DFT results

Calculations on Bi2K3PuTe6 [C2/m, no. 12] with r²SCAN+rVV10 yield a convex hull distance ΔE_hull of 3 meV atom⁻¹, an atomization energy per atom of 3.19 eV/atom, a D_calc of 5.86 g/cm³ and a SOC-corrected formation energy of -0.914 eV/atom.
With r²SCAN+rVV10, we obtain for C12H14Cl2N2 [Pnnm, no. 58] a convex hull distance ΔE_hull of 213 meV atom⁻¹, an atomization energy per atom of 4.72 eV/atom and a D_calc of 1.45 g/cm³.
Calculations on CeCs2O4Sr [P2/m, no. 10] with r2SCAN yield a convex hull distance ΔE_hull of 0.0 meV atom⁻¹, an atomization energy per atom of 4.95 eV/atom and a D_calc of 5.72 g/cm³.
Calculations on C34H32CoN6O6 [P-1] with r²SCAN+rVV10 yield a convex hull distance ΔE_hull of 203 meV atom⁻¹, an atomization energy per atom of 5.07 eV/atom and a D_calc of 1.54 g/cm³.
With r²SCAN+U, we obtain for CsF6MgPu [Imma, no. 74] a convex hull distance ΔE_hull of 50 meV atom⁻¹ and a D_calc of 5.63 g/cm³.
With r²SCAN+rVV10, we obtain for BaCl6Te4 [P-1, no. 2] a convex hull distance ΔE_hull of 113 meV atom⁻¹, an atomization energy per atom of 2.92 eV/atom, a D_calc of 3.91 g/cm³ and a SOC-corrected formation energy of -1.088 eV/atom.
Calculations on Hg2Mo2O7 [P2/c, no. 13] with r2SCAN yield a convex hull distance ΔE_hull of 0.0 meV atom⁻¹, an atomization energy per atom of 4.55 eV/atom, a D_calc of 6.98 g/cm³ and a SOC-corrected formation energy of -1.631 eV/atom.
Calculations on weberite CrF7Na2Ni with r²SCAN+U yield a convex hull distance ΔE_hull of 2 meV atom⁻¹ and a D_calc of 3.55 g/cm³.